DFT results

film of SiTe<sub>2</sub>(0001) [P-3m1] on Li<sub>2</sub>Te(111) [Fm-3m] by r2SCAN+rVV10 => shortest distance across 2.95 Å, interface dipole 0.557 eV
Ta<sub>2</sub>Zn<sub>4</sub>N [P-6, #174] by DFT (r2SCAN) => formation energy -0.37 eV/atom
ordered BaZr<sub>0.5</sub>Ti<sub>0.5</sub>O<sub>3</sub> [Fm-3m, #225], H interstitial by r2SCAN with HSE06 band edges (remark: further charges may be stable) => transition level above valence band (+1/0) 3.70 eV, transition level below conduction band (+1/0) 0.16 eV
Cl interstitial at the interface between Si<sub>0.5</sub>Ge<sub>0.5</sub> and the Si(111) substrate, 0.65×10¹⁴ per cm² by DFT (r2SCAN) (remark: the alloy is an ordered stand-in) => segregation energy (from the interior of Si) -0.33 eV, segregation energy (from the interior of Si0.5Ge0.5) 0.06 eV
ZnMnSnSe<sub>4</sub> [Imma, #74] by DFT (r2SCAN) => nearest neighbours (Zn–Se) 2.44 Å, nearest neighbours (Mn–Se) 2.64 Å, nearest neighbours (Sn–Se) 2.71 Å
K<sub>5</sub>Y<sub>2</sub>Si<sub>4</sub>O<sub>13</sub>F [P2<sub>1</sub>/m, #11], H interstitial by hybrid DFT (HSE06) => transition level above valence band (+1/-1) 4.20 eV, transition level below conduction band (+1/-1) 1.97 eV
Cu2Al [P-3m1] by DFT (r2SCAN) => nearest neighbours (Cu–Al) 2.48 Å, nearest neighbours (Cu–Cu) 2.53 Å
B1 YN, electron carriers by PBEsol on HSE06 bands (remark: The power factor isn't converged with the carriers' mesh of wavevectors) => highest phonon energy 71 meV
Cr<sub>4</sub>MnGa [C2/m, #12] by DFT (r2SCAN) => plasma frequency 2.49 eV, rms Fermi velocity 2.01 ×10⁵ m/s, resistivity times mean free path 17.7 ×10⁻¹⁶ Ω m², lowest plasma frequency 2.09 eV, highest plasma frequency 3.07 eV, resistivity times mean free path along best axis 13.3 ×10⁻¹⁶ Ω m²
Sc<sub>2</sub>Zr<sub>3</sub>Zn<sub>2</sub> [R3m, #160] by DFT (r2SCAN) => permittivity at 633 nm (ε1) 2.5, permittivity at 633 nm (ε2) 29
CaAl2Si2-type BaMg<sub>2</sub>As<sub>2</sub> by r2SCAN+rVV10 => highest mode slope 4.5 cm-1/GPa, highest mode Gruneisen parameter 0.82, least Gruneisen parameter of modes from 50 cm-1 0.82, bulk modulus 51 GPa
low-temperature triclinic IrTe<sub>2</sub>, Sb at the Te position (site 3 of 5), 1 in 30 by DFT (PBEsol) => density of states within about 0.4 eV of the Fermi level 0.427 states/eV per atom
K<sub>2</sub>TiF<sub>6</sub> [Fm-3m, #225] by DFT (r2SCAN) => mean Bader basin volume (K) 19.2 Å³, mean Bader basin volume (Ti) 6.3 Å³, mean Bader basin volume (F) 15.7 Å³
CdBi2 [C2/m] by r2SCAN+rVV10 => states at the Fermi level per eV per atom of its element (Cd 4d) 0.009, states at the Fermi level per eV per atom of its element (Bi 6s) 0.030, states at the Fermi level per eV per atom of its element (Bi 6p) 0.55
MoSTe [Imm2, #44], 2D slab, 2 layers by rev-vdW-DF2 => cleavage energy 0.33 J/m2
Y<sub>8</sub>C<sub>3</sub>OSe<sub>4</sub> [R-3m, #166] by DFT (r2SCAN) => resistivity rise at 300 K 0.40 % per K, resistivity at 77 K 3.9 μΩ cm, resistivity of 8nm wire along best of three axes at 300 K 61 μΩ cm, current weighted mean free path at 300 K 7.4 nm, Drude lifetime at 300 K 12 fs, electronic thermal conductivity by Wiedemann Franz at 300 K 21 W/(m K)
Rb3PaU2O9 [P-3m1] by DFT (r2SCAN) => volume 16.4 Å³/atom
PS<sub>2</sub>F [Pnna, #52] by r2SCAN+rVV10 => volume 21.1 Å³/atom
film of Nb(110) [Im-3m] on MnPd(101) [P4/mmm] by r2SCAN+rVV10 => work of separation 3.63 J/m², shortest distance across 2.60 Å, contact potential -0.0276 eV
Hf2Ag [I4/mmm] by DFT (r2SCAN) => nearest neighbours (Hf–Ag) 3.00 Å
Ga<sub>6</sub>P<sub>4</sub>AsSb [P3m1, #156] by HISS => volume 21.7 Å³/atom
Ir(001) on X1 oxyorthosilicate-type La<sub>2</sub>SiO<sub>5</sub>(100) by r2SCAN+rVV10 (remark: this method failed a lab check: a work of adhesion's change between two substrates) => work of separation 1.50 J/m², work of adhesion (at most twice the metal's surface energy) 1.50 J/m², contact angle 125 degrees
C12H32Br2CoO10 [P-1] by r2SCAN+rVV10 shifted to the HSE06 gap => refractive index at long wavelengths 1.53, electronic permittivity 2.33, refractive index at 589 nm 1.54, birefringence at long wavelengths 0.050, birefringence at 589 nm 0.052, Abbe number 79
ZnThN<sub>2</sub> [R-3m, #166] by hybrid DFT (HSE06) => calculated band gap 3.05 eV
YZrGa [P4/nmm, #129] by DFT (r2SCAN) => volume 23.8 Å³/atom
MoS<sub>2</sub>(0001) [R3m]/AlInAs<sub>2</sub>(112) [P-4m2] [zincblende (110)] stack by r2SCAN+rVV10 with HSE06 band edges => valence offset (film less substrate) -0.27 eV, conduction offset (film less substrate) -0.26 eV
ordered Mg<sub>0.25</sub>Zn<sub>0.75</sub>S [I-42m, #121], S-on-Zn antisite defect, site 4d at 0 0.5 0.25 by r2SCAN with HSE06 band edges (remark: further charges may be stable) => emission width at 300 K (hole capture at charge -1) 0.51 eV
CuAuS<sub>4</sub> [P2<sub>1</sub>/m, #11] by DFT (r2SCAN) => electron mass (along c) 0.33 m_e, electron mass (normal to the bc plane) 1.2 m_e, electron mass (along b) 2.6 m_e
Ba<sub>2</sub>RhAu<sub>3</sub>Sn<sub>4</sub> [P-4m2, #115] by DFT (r2SCAN) => reflectance (450 nm) 47 %, reflectance (550 nm) 52 %, reflectance (633 nm) 55 %, reflectance (650 nm) 56 %
RbVWO6 [P312] by DFT (r2SCAN) => energy above hull 100 meV/atom, cohesive energy 5.74 eV/atom, density 4.92 g/cm³, formation energy with spin-orbit coupling -2.349 eV/atom
Hf<sub>2</sub>IrZn [P4/mmm, #123] by DFT (r2SCAN) => absorption of a small sphere in water (400 to 700 nm) 16 μm²/μm³, absorption of a small sphere in water (700 to 1350 nm) 5.8 μm²/μm³
ordered LiAgAuIn<sub>0.5</sub>Al<sub>0.5</sub> [P-4m2, #115] by DFT (r2SCAN) => unscreened plasma energy of free electrons 7.73 eV, least unscreened plasma energy over polarisations 7.64 eV, plasmonic quality −ε1/ε2 at 633 nm 2.1, sunlight absorbed by an opaque piece 21 %, daylight through a 10 nm film 44 %, width of hyperbolic range 0.00 eV